DFT results

monoclinic Na2BiPuSe4 (space group No. 10) | r²SCAN+rVV10 | unit cell volume (8 atoms) 211.4 Å³
monoclinic Y4Rh4Ge3 (space group No. 15) | r2SCAN | volume of the conventional unit cell (Z = 4) 847.4 Å³
alpha-Si3N4 | GFN1-xTB (tight binding) | unit-cell volume 320.0 Å³ | number of formula units Z 4
Cu2MoSe4 (space group C2) | r²SCAN+rVV10 | volume of the conventional unit cell 319.2 Å³ | number of atoms in the cell 14
trigonal CoIr2Si2 (space group No. 164) | r2SCAN | unit cell volume 65.84 Å³ | number of formula units Z 1
orthorhombic FeCoPdNi (space group No. 47) | PBEsol | unit-cell volume (4 atoms) 47.10 Å³
monoclinic SnSi2O6 (space group No. 5) | PBE | unit cell volume (Z = 2) 258.8 Å³
monoclinic Ru6CuRhAl16 (space group No. 12) | r2SCAN | cell volume V (Z = 2) 660.8 Å³
monoclinic ordered Mg0.25Cd0.5Zn0.25Se (space group No. 8) | N12 | unit cell volume (16 atoms) 419.8 Å³
trigonal ordered W0.25Mo0.75S1.75Se0.25 (space group No. 156) | GFN1-xTB (tight binding) (remark: doubtful: it relaxed to a cell whose proportions differ from the given one's by over 8%) | unit cell volume (12 atoms) 213.1 Å³
trigonal NbPt2SSe5 (space group No. 156) | r²SCAN+rVV10 | conventional cell volume 194.5 Å³ | number of formula units Z 1 | volume per atom 21.62 Å³
KAg2SbS4 (space group I-42m) | SCAN | unit cell volume 402.7 Å³ | number of formula units Z 2
trigonal Sb2O3 (space group No. 164) | r2SCAN | volume of the conventional unit cell (Z = 1) 70.08 Å³
wurtzite GaP | r2SCAN | cell volume V 81.00 Å³ | number of formula units Z 2 | volume per atom 20.25 Å³
LaAu2ZnSn (space group F222) | r2SCAN | unit-cell volume (Z = 4) 450.2 Å³ | volume per atom 22.51 Å³
rhombohedral Lu8O8H5F3 (space group No. 160) | PBEsol | conventional cell volume (hexagonal axes, Z = 3) 853.8 Å³
hexagonal LaPt2Ni3 (space group No. 191) | r2SCAN | unit cell volume 97.14 Å³ | number of atoms in the cell 6
Ba2GeO4 (space group Pnma) | r²SCANh | volume of the unit cell (28 atoms) 472.1 Å³
rock-salt SiC (space group No. 225) | PBEsol | unit cell volume 65.56 Å³ | number of atoms in the cell 8 | volume per atom 8.195 Å³
hexagonal Sc3RhCu2Al3 (space group No. 189) | r2SCAN | unit cell volume (9 atoms) 151.7 Å³
tetragonal Tl3MnCl5 (space group No. 140) | r²SCAN+U+rVV10 | unit cell volume 997.6 Å³ | number of formula units Z 4
trigonal La2YO3 (space group No. 164) | LDA | unit cell volume 90.52 Å³ | number of atoms in the cell 6
tetragonal LuMoO4 (space group No. 88) | r2SCAN | unit-cell volume 285.6 Å³ | number of atoms in the cell 24
trigonal Ba3MgNb2O9 (space group No. 164) | PBE+D3 | cell volume (15 atoms) 205.3 Å³
tetragonal Zr3Ru (space group No. 123) | r2SCAN | volume of the conventional unit cell (4 atoms) 80.52 Å³ | volume per atom 20.13 Å³
monoclinic NiPd6Sb (space group No. 12) | r2SCAN | conventional cell volume 242.7 Å³ | number of formula units Z 2
hexagonal BaSiTeO6 (space group No. 188) | PBEsol | conventional cell volume 249.3 Å³ | number of formula units Z 2
HfCuIn (space group P63mc) | r2SCAN | volume of the conventional unit cell 111.4 Å³ | number of formula units Z 2
Rh3Pt6Zn2Cd (space group C2/m) | r²SCAN+rVV10+SOC | cell volume 350.0 Å³ | number of atoms in the cell 24 | volume per atom 14.58 Å³
claudetite (As2O3) (space group No. 14) | HSE06+D3 | unit cell volume 305.0 Å³ | number of atoms in the cell 20
tetragonal UNiP2 (space group No. 129) | PET-OMat-S (machine-learned potential) | volume of the unit cell (Z = 2) 126.5 Å³ | volume per atom 15.81 Å³
monoclinic BaAgBiTe3 (space group No. 11) | r2SCAN | volume of the conventional unit cell 421.0 Å³ | number of atoms in the cell 12